First-principles data

| crystal | space group | functional | result |
|---|---|---|---|
| orthorhombic Al$_{3}$Ag$_{7}$ | Pmm2 | DFT-r2SCAN | volume of the conventional unit cell (Z = 1) 167.7 Å³; volume per atom 16.77 Å³ |
| trigonal ordered In$_{0.5}$Ga$_{0.5}$Sb | P3m1 | DFT (LDA) | unit-cell volume (4 atoms) 124.2 Å³; volume per atom 31.06 Å³ |